DFT results

When Ce2N2Se in P-3m1, #164 is calculated with r2SCAN shifted to the HSE06 gap, the calculated optical absorption onset relative to Eg is 0.23 eV, the photon energy at which the direct absorption coefficient reaches 10 μm⁻¹ is 2.19 eV, the direct absorption coefficient at 589 nm is 0.33 per μm and the photovoltaic efficiency limit of a 0.5 μm film from direct optical transitions is 18.6 %.
When Cr(SO4)F in P-1, #2 is calculated with r2SCAN+U and HSE06, the ε_inf is 2.94, the lattice contribution to the static dielectric constant is 3.27, the index of refraction is 1.72, the optical birefringence is 0.077, the reflectivity below the band gap is 0.069 and the αe is 7.69 Å³ per formula unit.
We ran DFT (LDA) on AgH2OCl in Pmma, #51 ((001) biaxial strain, ε = -2%) (remark: doubtful) and found that its directionally averaged hole effective mass (harmonic mean) is 1.089 m_e.
When the platinum(111)–orthorhombic perovskite-structured yttrium orthoaluminate (001) interface is calculated with r2SCAN+rVV10 (remark: this method failed a lab check: a work of adhesion's change between two substrates), the work of separation W_sep is 1.54 J/m^2, the adhesion work (no more than twice the surface energy of the metal) is 1.54 J/m^2 and the equilibrium contact angle is 105 degrees.
We ran HSE06+SOC on positive charge carriers (holes) in La2SiO4(CN2) in P-1, #2 and found that its thermoelectric power (TEP) at 900 K with doping of 1e+18 per cubic centimetre is 741 μV K⁻¹, its thermoelectric power (TEP) at 900 K with doping of 1e+19 per cubic centimetre is 543 μV K⁻¹, its thermoelectric power (TEP) at 900 K with doping of 1e+20 per cubic centimetre is 345 μV K⁻¹ and its thermoelectric power (TEP) at 900 K with doping of 1e+21 per cubic centimetre is 155 μV K⁻¹.
When the lanthanum niobium oxide La2NbO5 in Pnma, #62 is calculated with DFT-r2SCAN, the La 5d PDOS at EF (states/eV/La atom) is 0.027, the La 4f PDOS at EF (states/eV/La atom) is 0.013, the Nb 4d PDOS at EF (states/eV/Nb atom) is 1.00 and the O 2p PDOS at EF (states/eV/O atom) is 0.041.
We ran DFT-r2SCAN on La2Mg15Al2 in R-3m and found that its reflectance trough wavelength is 480 nm and its R at the reflectance dip is 70 %.
We ran DFT (LDA) on InAl3N3P in Pm, #6 and found that its ΔHf is -0.92 eV/atom.